Computed values

Within PBEsol, Sc₄AlN₅ (space group Immm, #71) is found to have a unit cell volume (20 atoms) of 212.7 Å³.
YMnNi₄ (space group F4̄3m, #216) was studied in r2SCAN, where its conventional cell volume equals 327.4 Å³ and its number of atoms in the cell equals 24.
Within PBE, Cu₂GaAl₂ (space group P3m1, #156) is found to have a unit cell volume of 76.56 Å³ and a number of formula units Z of 1.
Within r2SCAN, Sr2TiRuO6 (space group P4/mmm) is found to have a cell volume V of 121.0 Å³ and a number of atoms in the cell of 10.
ZnAlPS (space group R3m) was studied in SevenNet-l3i5 (machine-learned potential), where its unit cell volume (hexagonal axes) equals 245.8 Å³ and its number of atoms in the cell equals 12.
Y₆Zn₃Si₂Ge (space group C2/m, #12) was studied in vdW-DF3-opt1, where its volume of the conventional unit cell equals 511.2 Å³, its number of formula units Z equals 2 and its volume per atom equals 21.30 Å³.
Within MACE-MPA-0 (machine-learned potential), Au₂NiSn (space group F4̄3m, #216) is found to have a volume of the unit cell (16 atoms) of 277.4 Å³ and a volume per atom of 17.34 Å³.
Within PET-OMAD-S (machine-learned potential), ZrInN₂ (space group P4/mmm, #123) is found to have a unit cell volume (4 atoms) of 49.65 Å³ and a volume per atom of 12.41 Å³.
Ag₇PbP₃S₁₂ (space group P2₁/c, #14) was studied in r²SCAN-L, where its volume of the conventional unit cell equals 2030 Å³ and its number of formula units Z equals 4.
Within PBE, Cd₂PdI₆ (space group F222, #22) is found to have a unit cell volume (Z = 8) of 5933 Å³ and a volume per atom of 82.40 Å³.
Within PET-OMat-S (machine-learned potential), PdCuZn4 (space group C2/m) is found to have a volume of the unit cell (12 atoms) of 169.0 Å³ and a volume per atom of 14.09 Å³.
Within r2SCAN, Y₂PtGa (space group Amm2, #38) is found to have a unit cell volume of 182.6 Å³ and a number of formula units Z of 2.
Within r²SCAN+rVV10, Tl₃PmSb₂S₆ (space group C2/m, #12) is found to have a unit cell volume of 625.4 Å³, a number of atoms in the cell of 24 and a volume per atom of 26.06 Å³.
eta-manganese(II) nitride was studied in r2SCAN, where its cell volume V equals 105.8 Å³ and its number of atoms in the cell equals 10.
V4Pd (space group Fmmm) was studied in r2SCAN, where its unit cell volume equals 271.2 Å³ and its number of formula units Z equals 4.
Within PBEsol, La₃Pt₃P₂ (space group Cmcm, #63) is found to have a unit cell volume of 701.1 Å³ and a number of atoms in the cell of 32.
InAl2NSb2 (space group Cm) was studied in SevenNet-0 (machine-learned potential), where its unit cell volume (12 atoms) equals 284.1 Å³.
Within r2SCAN, Sc₄Si₂N (space group Immm, #71) is found to have a volume of the unit cell of 241.8 Å³ and a number of atoms in the cell of 14.
Within SevenNet-0 (machine-learned potential), USb₂ (uranium diantimonide) (space group P4/nmm, #129) is found to have a cell volume of 161.5 Å³ and a number of formula units Z of 2.
HgZn₃S₃Te (space group Cm, #8) was studied in PBEsol, where its unit cell volume equals 361.7 Å³ and its number of atoms in the cell equals 16.
BaLaLuRuSiO₃ (space group P4/nmm, #129) was studied in r2SCAN, where its unit-cell volume (16 atoms) equals 279.8 Å³ and its volume per atom equals 17.49 Å³.
Within r2SCAN, YAsS₂ (space group Cm, #8) is found to have a volume of the conventional unit cell (Z = 4) of 440.9 Å³.
RuCoPtAl (space group F4̄3m, #216) was studied in PET-OMat-S (machine-learned potential), where its cell volume V (Z = 4) equals 221.2 Å³ and its volume per atom equals 13.83 Å³.
InAuAgSn (space group P3m1, #156) was studied in PBE, where its unit cell volume equals 93.96 Å³ and its number of formula units Z equals 1.